## orthorhombic ZnZr3O (space group Cmcm, #63)
r2SCAN meta-GGA results
resistivity temperature coefficient α at 300 K: 0.37 % per K
specific electrical resistance at 77 K: 8.4 μΩ-cm
electrical resistivity ρ at 300 K of a 8 nm wire oriented along the most favourable of the three axes: 34 μΩ-cm
current-weighted average electron MFP ⟨ℓ⟩ at 300 K: 3.0 nm
Drude relaxation time at 300 K: 7.3 fs
electronic thermal conductivity LσT at 300 K (Wiedemann–Franz): 13 W/(m·K)

## orthorhombic Al3Ni5 (space group Cmmm, #65)
r2SCAN meta-GGA results
resistivity temperature coefficient α at 300 K: 0.38 % per K
specific electrical resistance at 77 K: 1.5 μΩ-cm
electrical resistivity ρ at 300 K of a 8 nm wire oriented along the most favourable of the three axes: 23 μΩ-cm
current-weighted average electron MFP ⟨ℓ⟩ at 300 K: 11 nm
Drude relaxation time at 300 K: 23 fs
electronic thermal conductivity LσT at 300 K (Wiedemann–Franz): 59 W/(m·K)

## hexagonal Zr2HfB6 (space group P6/mmm, #191)
PBEsol + spin-orbit coupling results
resistivity temperature coefficient α at 300 K: 0.52 % per K
specific electrical resistance at 77 K: 0.29 μΩ-cm
electrical resistivity ρ at 300 K of a 8 nm wire oriented along the most favourable of the three axes: 28 μΩ-cm
current-weighted average electron MFP ⟨ℓ⟩ at 300 K: 48 nm
Drude relaxation time at 300 K: 50 fs
electronic thermal conductivity LσT at 300 K (Wiedemann–Franz): 150 W/(m·K)

## hexagonal GaMg2 (space group P-62c, #190)
r2SCAN meta-GGA results
resistivity temperature coefficient α at 300 K: 0.35 % per K
specific electrical resistance at 77 K: 6.0 μΩ-cm
electrical resistivity ρ at 300 K of a 8 nm wire oriented along the most favourable of the three axes: 38 μΩ-cm
current-weighted average electron MFP ⟨ℓ⟩ at 300 K: 7.1 nm
Drude relaxation time at 300 K: 8.7 fs
electronic thermal conductivity LσT at 300 K (Wiedemann–Franz): 23 W/(m·K)